| Compound | Symmetry | Case | Theory | Result |
|---|---|---|---|---|
| V5S4 | I4/m | +1% uniaxial strain along [001] | PBEsol+DMFT | Sommerfeld coefficient 19.620 mJ/(mol K²) |
| orthorhombic Ga8Au2Ni3 | Cmmm, #65 | - | r2SCAN meta-GGA | energy above the convex hull 73 meV/atom; cohesive energy of the solid 3.62 eV/atom; electronic density of states at the Fermi level N(E_F) 0.34 per eV per atom; γ_bare 10.3 mJ/(mol K²); crystallographic density D_x 9.22 g/cm3; E_form (SOC) -0.278 eV/atom |
| orthorhombic Pt3PdLa4 | Pmm2, #25 | - | r2SCAN meta-GGA | energy above the convex hull 0.0 meV/atom; cohesive energy of the solid 5.78 eV/atom; electronic density of states at the Fermi level N(E_F) 0.73 per eV per atom; γ_bare 13.68 mJ/(mol K²); crystallographic density D_x 10.21 g/cm3; E_form (SOC) -1.142 eV/atom |
| Hf4CoPdP2 | Pm | - | r2SCAN meta-GGA | energy above the convex hull 80 meV/atom; cohesive energy of the solid 6.08 eV/atom; electronic density of states at the Fermi level N(E_F) 0.51 per eV per atom; γ_bare 9.60 mJ/(mol K²); crystallographic density D_x 11.58 g/cm3; E_form (SOC) -0.952 eV/atom |